Q: What does r2SCAN+U+rVV10 give for Ni<sub>3</sub>P<sub>4</sub>O<sub>14</sub> (P-1)?
A: The total magnetic moment per atom is 0.00 μB/atom.

Task: estimate the r2SCAN result for SnNi<sub>10</sub>P<sub>3</sub> (P-3m1).
Answer: real dielectric function ε<sub>1</sub>(633 nm) -3.0 and imaginary dielectric function ε<sub>2</sub>(633 nm) 18

Q: What does r2SCAN+U give for SrMn6O11 (Cmc21)?
A: The phonon contribution to the Helmholtz free energy (T = 50 K) is 69 meV per atom, the phonon contribution to the Helmholtz free energy (T = 100 K) is 68 meV per atom, the phonon contribution to the Helmholtz free energy (T = 200 K) is 60 meV per atom, the phonon contribution to the Helmholtz free energy (T = 298 K) is 46 meV per atom, the phonon contribution to the Helmholtz free energy (T = 600 K) is -33 meV per atom and the phonon contribution to the Helmholtz free energy (T = 1000 K) is -193 meV per atom.

Q: What does r2SCAN+rVV10 give for SnMnAgTe<sub>3</sub> (P2<sub>1</sub>/m)?
A: The electric field gradient V<sub>zz</sub> at Ag is -6.18 ×10²¹ V/m², the η of the EFG at Ag is 0.17, the electric field gradient V<sub>zz</sub> at Mn is 3.48 ×10²¹ V/m², the η of the EFG at Mn is 0.06, the size of the Mn NMR quadrupolar coupling C<sub>Q</sub> is 27.8 MHz and the highest ν<sub>NQR</sub>(Mn) is 8.33 MHz.

Task: estimate the HSE06 result for AgBa<sub>2</sub>TeO<sub>6</sub> (I4/m).
Answer: calculated minimum vertical gap between the valence and conduction bands 1.61 eV

Task: estimate the HSE06 + spin-orbit coupling result for electrons in CuGaO2 (Pna21).
Answer: thermoelectric power at 600 K and a carrier density of 1e+18 cm⁻³ -491 μV/K, thermoelectric power at 600 K and a carrier density of 1e+19 cm⁻³ -296 μV/K and thermoelectric power at 600 K and a carrier density of 1e+20 cm⁻³ -121 μV/K

Task: estimate the r2SCAN result for Pd<sub>3</sub>RhBa<sub>2</sub>Ge<sub>4</sub> (P-4m2).
Answer: plasma energy 4.36 eV, root-mean-square Fermi velocity 5.16 ×10⁵ m/s, ρ·λ 14.3 ×10⁻¹⁶ Ω m², lowest Drude plasma frequency 2.56 eV, largest intraband plasma frequency 5.02 eV and ρ<sub>0λ</sub> along the best axis 10.6 ×10⁻¹⁶ Ω m²

Task: estimate the r2SCAN with HSE06 band edges result for antisite Ca on the Ge sublattice (Ca<sub>Ge</sub>) in CaGeO<sub>3</sub> garnet (4b (0 0.25 0.62), allowed μ<sub>i</sub> giving the lowest defect E<sub>form</sub>) (remark: further charges may be stable).
Answer: energy of defect formation with the Fermi level at the gap centre 2.14 eV

Task: estimate the r2SCAN result for TaIrRhO<sub>6</sub> (P4<sub>2</sub>nm).
Answer: rhodium site moment 0.12 Bohr magnetons and iridium site moment 0.35 Bohr magnetons

Task: estimate the HSE06 result for CdCu<sub>2</sub>GeSeS<sub>3</sub> (P1) (remark: doubtful: it includes the strain energy of another functional's geometry).
Answer: Cu<sub>2</sub>CdGeSe<sub>4</sub>–Cu<sub>2</sub>CdGeS<sub>4</sub> mixing energy (I-4 endmembers as reference) 4.115 meV per atom

Q: What does r2SCAN shifted to the HSE06 gap give for Tb<sub>5</sub>As<sub>2</sub>O<sub>10</sub>Cl (C2/m)?
A: The static refractive index n(0) is 2.00, the ion-clamped dielectric constant is 4.00, the index of refraction at 589 nm is 2.04, the static electronic birefringence is 0.079, the birefringence at 589 nm is 0.085 and the V<sub>d</sub> is 33.

Q: What does HSE06 give for In<sub>2</sub>Se (P-3m1)?
A: The calculated energy band gap is 0.00 eV.

Q: What does r2SCAN + spin-orbit coupling give for CsBSe<sub>2</sub> (C2/c)?
A: The bandgap (r2SCAN, SOC included) is 2.73 eV.

Q: What does r2SCAN give for Y<sub>4</sub>N<sub>3</sub> (R-3m)?
A: The energy width of the hyperbolic regime is 0.09 eV, the chroma C* is 25, the CIELAB lightness is 55, the a* (CIE 1976 L*a*b*) is 15, the colour coordinate b* is 20 and the smallest principal plasma frequency ħω_p is 1.38 eV.

Q: What does r2SCAN+rVV10 with HSE06 band edges give for an Ag vacancy defect (Vac<sub>Ag</sub>) in HfAgKTe<sub>2</sub>Se (P2<sub>1</sub>/m)?
A: The ε(1−/0) − E<sub>v</sub> is 0.03 eV and the E<sub>c</sub> − ε(1−/0) is 0.59 eV.

Q: What does r2SCAN + spin-orbit coupling give for electrons in the conduction band of Ir<sub>4</sub>Si<sub>5</sub> (P2<sub>1</sub>/m) (remark: The undoped crystal's own electrons and holes change the coefficient by 10 μV/K or more up to 10²¹ per cm³ at 300 K, up to 10²¹ at 600 K and up to 10²¹ at 900 K, and the second set's often at heavier doping and lower temperature too. Those values hang on the overlap, and on giving electrons and holes the same relaxation time. HSE06 gives these bands no gap)?
A: The (S²σ/τ)_max at T = 300 K is 0.044 ×10¹⁰ W/(m K² s), the (S²σ/τ)_max at T = 600 K is 0.19 ×10¹⁰ W/(m K² s) and the (S²σ/τ)_max at T = 900 K is 0.38 ×10¹⁰ W/(m K² s).